Simulation summary

When platinum diselenide (0001) deposited on barium peroxide (001) is calculated with r2SCAN+rVV10 with HSE06 band edges (remark: this method failed a lab check: a barrier's change between two metals on one substrate), the electron barrier height is 2.85 eV and the hole barrier height is 1.01 eV.
When a Li antisite on the Rb site in RbLiHfS3 (#63) is calculated with r2SCAN with HSE06 band edges, the ZPL energy for electron capture by the +1 charge state is 2.31 eV, the lattice relaxation energy for electron capture by the +1 charge state is 1.11 eV, the ⟨ħω⟩ (e⁻ capture, initial q = +1) is 25 meV, the lower bound on the Huang–Rhys factor S for electron capture in charge state +1 is 44.4, the configuration-coordinate crossing-point barrier for electron capture by the +1 charge state is 0.32 eV and the photoluminescence peak energy for radiative recombination of a conduction-band electron with the defect in charge state +1 is 1.20 eV.
We ran r2SCAN on delafossite-type copper tantalum nitride and found that its shear modulus is 67.1 GPa, its Young's modulus is 183 GPa, its transverse contraction ratio is 0.36, its mass density is 9.15 g/cm^3, its bulk modulus −V(∂P/∂V) is 217 GPa and its universal elastic anisotropy index is 8.7.
When HfGeS (P4/nmm) is calculated with r2SCAN (remark: without LO-TO splitting), the top zone-centre optical mode is 307 1/cm.
When hexagonal gadolinium trihydride (P-3c1) is calculated with TM, the near-Fermi-level density of states (DOS, window half-width ≈ 0.4 eV) is 0.016 states/eV per atom and the max. atomic spin moment ms is 6.772 μB.
When the sodium (100)/ThGe (100) interface is calculated with r2SCAN+rVV10, the interface separation energy is 0.816 J m⁻², the shortest interatomic distance across the interface is 2.82 Å and the contact potential difference Φ(Na) − Φ(ThGe) is -1.14 eV.
We ran r2SCAN on rhombohedral InZn3ScO6 (R3m) and found that its calculated direct band gap is 1.842 eV.
We ran HSE06 on the Cd 3d5/2 core level of Cd2TeSe (P-4m2) and found that its BE relative to the VBM is 402.03 eV.
When trigonal Fe2SrBa3Se9 (P3m1) (at 1.5 GPa) is calculated with LDA (remark: not the ground state), the total magnetic moment per atom is 0.01 Bohr magnetons per atom.
When NiCoV2O7 (Cc) is calculated with r2SCAN+U, the maximum altermagnetic spin splitting is 0.20 eV, the avg. altermagnetic splitting ΔE_avg is 0.028 eV and the energy of the lowest non-altermagnetic order relative to the lowest altermagnetic order is 1.1 meV per magnetic atom.
We ran HSE06 on the orthorhombic AlIn2N3(310) surface (Cmc21) (outermost layer N, subsurface In, from the bulk band edges) and found that its surface ionisation energy is 6.05 eV.
We ran r2SCAN+U on the triclinic K2Mn(SO4)2·2H2O(103) surface (P-1) (outermost layer O4H, subsurface OH, from the bulk band edges) and found that its surface electron affinity (EA) is 1.28 eV.